Computed values

Ba2RuZnO6 in Fm-3m by r²SCAN (remark: not the ground state) → net magnetic moment μ 0.20 μB/atom